Calculated properties

We ran DFT (r2SCAN) on monoclinic K2ThSnS4 (#10) and found that its average bond length from S to its 6 closest atoms is 3.055 Å.

When orthorhombic Pb2Sn2SeSTe2 (#25) is calculated with DFT (r2SCAN), the average bond length from S to its 6 closest atoms is 3.067 Å.